We ran HSE06+D3 on hexagonal xenon (Xe) (space group P6_3/mmc) (pressure: 1.5 GPa) and found that its lowest optical-branch frequency at the BZ center (negative for an imaginary mode) is 26.70 1/cm.